Calculated properties

- RbBi2F7 (C2): r2SCAN+rVV10 net moment 0.00 μB/formula unit
- orthorhombic BaMgTe₂ (Pnma): r2SCAN+rVV10 net moment 0.00 μB/formula unit
- YTiGe (Pnma): DFT (PBEsol) net moment 1.07 μB/formula unit
- CsKMn2F8 (P4/n): DFT (r2SCAN) (remark: another spin order may be lower) net moment 8.00 μB/formula unit
- monoclinic MnP₂O₇ (P2₁): DFT (r2SCAN) net moment 0.00 μB/formula unit
- rhombohedral Cu₁₁Mn₁₃O₃₂ (R3): r2SCAN+U net moment 28.0 μB/formula unit
- cubic La₃Se₄ (I-43d): DFT (PBEsol) net moment 0.00 μB/formula unit
- trigonal InGeTe₃ (P-31m): r2SCAN+rVV10 net moment 0.00 μB/formula unit